Simulation summary

## Pr3Ni4Ge4 (Immm)
r2SCAN results
mean Bader charge (Pr): 1.56 e
mean Bader charge (Ni): -0.49 e
mean Bader charge (Ge): -0.68 e

## Ba3Si6O12N2 (P-3, trigonal), (0001) face, outermost layer half a layer of Ba, subsurface Ba and 3 O
r2SCAN results
outer atoms move out from slab middle (Ba): -0.64 Å

## CrV2Te3Se (Cm, monoclinic)
r2SCAN results
sizes of spin moments (with spin-orbit coupling, Cr): 3.27 μB
sizes of spin moments (with spin-orbit coupling, V): 2.25 μB
sizes of spin moments (with spin-orbit coupling, Te): 0.15 μB
net spin moment (with spin-orbit coupling): 8.04 μB per formula unit

## NbNi6Zn5 (P2/m, monoclinic)
r2SCAN results
field gradient Vzz (Nb): 1.50 ×10²¹ V/m²
field gradient's asymmetry (Nb): 0.28
quadrupole coupling size (Nb): 11.6 MHz
highest NQR line (Nb): 1.92 MHz

## amorphous Si67Ge18Na15 oxide
r²SCAN+rVV10 results
remark: a learned potential made the glass
density: 2.610 g/cm³
Young's modulus: 60.761 GPa
mean coordination of the cations: 4.167
mean bond length: 1.786 Å
formation energy: -2.670 eV/atom

## ZrO2-terminated BaZrO3(001) (cubic perovskite type)–Pt(111) interface
r²SCAN+rVV10 results
remark: this method failed a lab check: a work of adhesion's change between two substrates
work of separation: 1.43 J/m²
work of adhesion (at most twice the metal's surface energy): 1.43 J/m²
contact angle: 109 degrees

## Ni6ZnSb (P-6m2, hexagonal)
G0W0@r²SCAN results
lifetime of electrons at 2 eV by G0W0: 5.4 fs
inelastic mean free path of electrons at 2 eV by G0W0: 4.3 nm
inelastic mean free path of electrons at 5 eV by G0W0: 1.2 nm
lifetime of holes at 2 eV by G0W0: 1.7 fs
inelastic mean free path of holes at 2 eV by G0W0: 0.1 nm

## ZrPd3 (P6_3/mmc, hexagonal)
r2SCAN results
wavelength (dip in reflectance): 740 nm
reflectance (dip in reflectance): 47 %

## SnVO4 (I4_1md, tetragonal)
derived from Berry phases for the Born charges (r²SCAN+U) results
largest principal Born charge of V: 7.61 e

## Mg6NiCoO8 (P4/mmm, tetragonal)
r²SCAN+U results
electrons per atom (filled shells, Ni 3d): 8.2
band centre from the valence band top (filled shells, Ni 3d): -3.06 eV
electrons per atom (filled shells, Co 3d): 7.2
band centre from the valence band top (filled shells, Co 3d): -2.48 eV
electrons per atom (filled shells, O 2p): 5.5
band centre from the valence band top (filled shells, O 2p): -3.01 eV

## Pd4Pt3Cu (C2/m, monoclinic)
r2SCAN results
nearest neighbours (Pd–Cu): 2.70 Å
nearest neighbours (Pd–Pt): 2.70 Å

## AgCuAl2Se4 (I-42m, tetragonal)
r2SCAN results
elastic constant (C11): 86.8 GPa
elastic constant (C12): 59.8 GPa
elastic constant (C13): 55.0 GPa
elastic constant (C33): 86.3 GPa
elastic constant (C44): 29.0 GPa
elastic constant (C66): 36.4 GPa

## HfZr2Se6 (P-31m, trigonal)
r²SCAN+rVV10 results
hydrostatic bulk modulus: 28.8 GPa

## Tl2Ag2ZrS4 (C2/m, monoclinic)
r2SCAN results
volume: 23.2 Å³/atom

## BaMo2O4 (I41/amd)
r2SCAN results
magnetic moment: 0.00 μB/atom

## Si4As7N (R3)
HSE06 results
density of states within about 0.4 eV of the Fermi level: 0.125 states/eV per atom